Task: estimate the GGA-PBEsol result for NiNb2O6 (P-1).
Answer: unit-cell volume (27 atoms) 326.2 Å³

Q: What does GGA-PBEsol give for Co6PtNi (P-6m2, No. 187)?
A: The unit-cell volume is 88.37 Å³ and the number of formula units Z is 1.

Task: estimate the r2SCAN+D3(BJ) result for tetragonal SiS2.
Answer: unit-cell volume 259.3 Å³, number of atoms in the cell 12 and volume per atom 21.61 Å³

Task: estimate the r²SCAN result for YPt5 (P6/mmm, No. 191).
Answer: unit-cell volume 108.2 Å³ and number of atoms in the cell 6

Task: estimate the PET-OMAD-S (machine-learned potential) result for ZnTe.
Answer: unit-cell volume (Z = 4) 224.1 Å³

Q: What does GGA-PBEsol give for CdAl3 (P-6m2, No. 187)?
A: The unit-cell volume (4 atoms) is 70.48 Å³ and the volume per atom is 17.62 Å³.

Q: What does r2SCANh give for tetragonal YPO4?
A: The unit-cell volume is 285.6 Å³ and the number of atoms in the cell is 24.

Q: What does r²SCAN give for Ir3NiSi2 (P-4m2)?
A: The unit-cell volume (6 atoms) is 85.44 Å³.